| Formula | Symmetry | Case | Functional | WGP ER (λ = 193 nm) [dB] | WGP transmittance at 193 nm [%] |
|---|---|---|---|---|---|
| nickel iron sulfide Ni$_{6}$Fe$_{3}$S$_{8}$ | R3m | gap: HSE06, wavelength: 193, period: 100, width: 30, height: 150 | Meep, on r²SCAN | 29.5 | 28 |